DFT results

Within r2SCAN, melt-quenched amorphous NiZrCu (atomic ratio Ni:Zr:Cu = 59:34:7) (remark: a learned potential made the glass) is found to have a Kubo-Greenwood resistivity at 300 K of 169 μΩ cm.